Compound & Space group & System & Theory & Result \\
\hline
SnZnCo$_{2}$ & Fm$\bar{3}$m, no. 225 & biaxial ε$_{∥}$ = +2.4%, (110) plane & DFT-PBEsol & electronic density of states near the Fermi level (within about 0.2 eV) 0.676 states/eV per atom; mean Fermi velocity ⟨v$_{F}$⟩ 2.993 10⁵ m/s; spin polarization near the Fermi level 28.88 %; highest spin moment of any atom 0.220 μ_B; energy difference ΔE with respect to the unstrained lattice 12.38 meV per atom; direction-averaged in-plane stress σ$_{ip}$ (positive for tension) 6.186 GPa \\
Pd$_{2}$Sr$_{3}$As$_{4}$ & C2/m, no. 12 & - & DFT-r2SCAN & elastic stiffness C44 30.2 GPa; elastic stiffness C55 44.5 GPa; elastic stiffness C66 29.0 GPa; elastic stiffness C15 -10.1 GPa; elastic stiffness C25 -19.5 GPa; elastic stiffness C35 -16.1 GPa \\
C$_{14}$H$_{14}$Fe$_{2}$O$_{8}$Se & P$\bar{1}$, no. 2 & - & r2SCAN+rVV10 & enthalpy of formation -0.40 eV per atom \\
GaAuZr$_{2}$ & P4/mmm, no. 123 & - & DFT-r2SCAN & nearest-neighbour bond length d(Zr–Ga) 2.93 Å; nearest-neighbour bond length d(Zr–Au) 2.99 Å \\
cubic HfO$_{2}$ (111) covered by rhombohedral MgPSe$_{3}$ (0001) & - & - & r2SCAN+rVV10 & W$_{sep}$ 0.427 J/m2; shortest nearest-neighbour distance across the interface 3.34 Å; interfacial dipole shift -0.569 eV \\
ordered Ta$_{0.5}$Nb$_{0.5}$N & Pmma, no. 51 & superlattice period 3 + 3 & DFT-r2SCAN & mean atomic volume 10.6 Å3/atom \\
RhMo$_{2}$Ta$_{3}$ & Cmmm, no. 65 & - & DFT-r2SCAN & bare intraband plasma frequency ħω_p 4.57 eV; minimum unscreened plasma energy over polarizations 4.34 eV; energy of the lowest plasmon mode 15.51 eV; α$_{s}$ (opaque sample) 37 %; VLT (10 nm film) 11 %; hyperbolic window width 0.00 eV \\
V$_{2}$CrRbO$_{7}$ & P2/c, no. 13 & at 600 kelvin & r2SCAN+U & cutoff frequency for 50% of the phonon heat transport in 100 nm grains 85 cm^-1; cutoff frequency for 90% of the phonon heat transport in 100 nm grains 399 cm^-1 \\
BSi$_{2}$P & I$\bar{4}$2d, no. 122 & +1.2% uniaxial strain parallel to [100] & v2-sregTM & computed lowest direct band-gap energy E$_{dir}$ 0.365 eV \\
PuHgTl$_{2}$S$_{4}$ & P2/m, no. 10 & - & r2SCAN+rVV10 shifted to the HSE06 gap & computed excess of the optical onset over the energy gap 0.15 eV; absorption threshold for vertical transitions at α = 10 μm⁻¹ 1.59 eV; absorption coefficient at 589 nm from direct transitions 10 per μm; ideal solar cell efficiency for a 0.5 μm thick absorber with direct absorption only 22.8 % \\
TaNb5W2 & I4/mmm & - & DFT-r2SCAN & bare intraband plasma frequency ħω_p 7.68 eV; minimum unscreened plasma energy over polarizations 7.14 eV; energy of the lowest plasmon mode 11.66 eV; −Re(ε)/Im(ε) at a wavelength of 633 nm 0.07; α$_{s}$ (opaque sample) 33 %; VLT (10 nm film) 20 % \\
Fe$_{2}$CrCSn & P4/mmm, no. 123 & - & r2SCAN+SOC & electronic density of states near the Fermi level (within about 0.2 eV) 0.663 states/eV per atom; highest spin moment of any atom 1.757 μ_B; largest single-atom μ$_{orb}$ (magnitude) 0.029 μ_B \\